Simulation summary

BP (boron phosphide) (P6₃/mmc)
functional: DFT-LDA
volume of the unit cell (4 atoms): 61.81 Å³

Co₂ZrSi₂ (I4/mmm)
functional: SevenNet-l3i5 (machine-learned potential)
volume of the unit cell (Z = 2): 135.8 Å³

MgIr₄B₃ (Pmmm)
functional: r2SCAN meta-GGA
unit-cell volume: 188.6 Å³
number of formula units Z: 2

NiAu₂Zn (Fm3̄m)
functional: LAK
volume of the unit cell (Z = 4): 251.1 Å³